{"formula": "Y5In", "sg": "Cmmm", "xc": "r²SCAN", "bulk modulus [GPa]": 45}
{"formula": "IrCo3Nb4", "sg": "I4/mmm", "case": "ε = -4.5% along [110], all other strain components zero", "xc": "MGGAC", "density of states within about 0.2 eV of the Fermi level [states/eV per atom]": 0.895}
{"formula": "SrY2PtO6", "sg": "P21/c", "xc": "HSE", "calculated band gap [eV]": 3.82}
{"formula": "La3AgGeS7", "sg": "P63", "xc": "r²SCAN", "remark": "signs depend on the cell's orientation", "electrons' part of the Pockels coefficient (r51) [pm/V]": -0.49, "electrons' part of the Pockels coefficient (r33) [pm/V]": 0.28, "electrons' part of the Pockels coefficient (r13) [pm/V]": -0.49, "electrons' part of the Pockels coefficient (r41) [pm/V]": 0.00}